r²SCAN+rVV10 gives U2H2IBr3 in P3m1 an electron density of states mass of 2.2 m_e, an effective density of conduction states at 300 K of 8.1e+19 per cm³, a distance to the next conduction band of its spin of 0.04 eV, a hole mass of 33 m_e, a hole density of states mass of 16 m_e and an effective density of valence states at 300 K of 1.6e+21 per cm³.